{"compound": "C₃₀H₂₄MnN₄O₈", "space_group": "P-1, #2", "method": "r²SCAN+rVV10", "elastic modulus c44 [GPa]": 11.0, "elastic modulus c55 [GPa]": 21.0, "elastic modulus c66 [GPa]": 11.3, "elastic modulus c14 [GPa]": 1.4, "elastic modulus c15 [GPa]": 9.0, "elastic modulus c16 [GPa]": -12.3}
{"compound": "La-Zn compound LaZn₂", "space_group": "Imma, #74", "system": "(011) surface plane, outermost layer La, subsurface Zn", "method": "DFT-r2SCAN", "outward relaxation of surface La atoms relative to the slab center [Å]": -0.01}
{"compound": "LiNpICl4", "space_group": "C2/m", "method": "DFT-HSE06", "calculated direct gap Eg^dir [eV]": 2.36}
{"compound": "Sr2AlVO5", "space_group": "Ima2", "system": "at 300 K", "method": "r²SCAN+U", "lattice thermal conductivity κL [W/(m K)]": 4.6, "lattice thermal conductivity κ_pure of isotopically pure material [W/(m K)]": 4.6, "κ_lat (grain size 100 nm) [W/(m K)]": 3.2, "thermal diffusivity due to phonons [mm²/s]": 1.9, "heat capacity at constant volume (Cv) [MJ/(m³ K)]": 2.45, "anharmonic linewidth/frequency (heat-capacity-weighted, %)": 2.1}
{"compound": "(10-2) K₂Co(CO₃)₂·4H₂O surface", "space_group": "P2₁/c, #14", "system": "outermost layer H, subsurface K", "method": "r²SCAN+U+rVV10", "surface energy [J/m2]": 0.4}
{"compound": "CuGeO₃", "space_group": "Pbam, #55", "method": "r²SCAN+U", "distance between the nearest germanium and oxygen atoms [Å]": 1.74, "distance between the nearest copper and oxygen atoms [Å]": 1.94}
{"compound": "zinc tin oxide Zn₂Sn₃O₈", "space_group": "C2/m, #12", "method": "DFT-r2SCAN", "energy above hull (E_hull) [meV/atom]": 84, "cohesive energy Ec [eV per atom]": 4.44, "calculated density [g/cm³]": 6.36, "formation energy with SOC [eV per atom]": -1.708}
{"compound": "YNiSb", "space_group": "F-43m", "system": "Sb vacancy, in the growth that favours it most", "method": "r²SCAN with HSE06 band edges", "energy of formation for net charge +2 with the electron chemical potential at the VBM [eV]": 3.26, "energy of formation for net charge +1 with the electron chemical potential at the VBM [eV]": 2.73, "energy of formation for net charge 0 with the electron chemical potential at the VBM [eV]": 2.94}
{"compound": "Ag2N2C2SO", "space_group": "Pm", "method": "DFT (LDA)", "mean atomic volume [Å³/atom]": 16}
{"compound": "Sr0.25Ca1.75SiO4", "space_group": "P21/c", "system": "random alloy", "method": "DFT-HSE06", "calculated SOC-corrected band gap [eV]": 6.53, "calculated bowing parameter b of the energy gap [eV]": 0.74}
{"compound": "Y-Ni-Al compound YNiAl", "space_group": "P-62m, #189", "method": "DFT-r2SCAN", "ħω_p,a [eV]": 3.4, "c-axis plasma frequency [eV]": 5.2}
{"compound": "sodium technetium fluoride NaTcF₅", "space_group": "C2/c, #15", "method": "DFT-r2SCAN", "electron band mass [m_e]": 1.70}